Compound  Space group  Method  Conduction band edge spin splitting (HSE06+G0W0 with SOC) [eV]  Fundamental gap from one-shot GW on top of HSE06 including spin–orbit effects [eV]  Offset of the lowest unoccupied d level above the conduction band edge from HSE06-based G₀W₀ including spin-orbit coupling [eV]
zinc iron chromium oxide (Zn₂Fe₃CrO₈)  R-3m  spin-polarised G0W0 from HSE06 (with r²SCAN+U's spin-orbit coupling added)  1.43  3.60  0.00